DFT results

Crystal & Symmetry & Method & Result \\
\hline
Pd2AgSn & P4/mmm, No. 123 & LDA & unit cell volume (4 atoms) 64.04 Å³; volume per atom 16.01 Å³ \\
Sn5SbTe4 & R-3m & r2SCAN+rVV10 & unit cell volume (hexagonal axes) 922.5 Å³; number of formula units Z 3 \\
ErIr2Si & R-3m, No. 166 & GGA-PBE & unit cell volume (hexagonal axes) 603.0 Å³; number of atoms in the cell 36; volume per atom 16.75 Å³ \\
Pb2SnTiO6 & P4mm, No. 99 & GGA-PBEsol & unit cell volume (Z = 1) 131.6 Å³ \\
ScHf3O2S2 & P3m1 & GGA-PBEsol & unit cell volume 110.5 Å³; number of formula units Z 1 \\
CsSnAs & Pmn21, No. 31 & r²SCAN & unit cell volume 221.7 Å³; number of atoms in the cell 6 \\
InGaAlAs3 & P3m1, No. 156 & PET-OMat-S (machine-learned potential) & unit cell volume (Z = 1) 153.6 Å³ \\
ZrMoTeSeS2 & P-3m1, No. 164 & rev-vdW-DF2 & unit cell volume (12 atoms) 271.6 Å³ \\
CoNiSi2 & P4mm & AM05 & unit cell volume (4 atoms) 44.23 Å³ \\
La2MnPtO6 & P21/c, No. 14 & r2SCAN+U & unit cell volume (20 atoms) 258.8 Å³ \\
CdBeSSe & P3m1 & RPBE & unit cell volume 88.66 Å³; number of formula units Z 1 \\
Fr2PdPtH4 & Amm2, No. 38 & GGA-PBEsol & unit cell volume 355.1 Å³; number of formula units Z 2 \\
In5AlN4As2 & Cm & LDA & unit cell volume (24 atoms) 421.4 Å³ \\
InGaN2 & Cm, No. 8 & r²SCAN & unit cell volume 320.6 Å³; number of formula units Z 6 \\
CaLu2Ag2S5 & Cm, No. 8 & r²SCAN & unit cell volume 427.8 Å³; number of formula units Z 2 \\
YBiAl3Se5 & P-31m, No. 162 & r2SCAN+rVV10 & unit cell volume 555.8 Å³; number of formula units Z 2 \\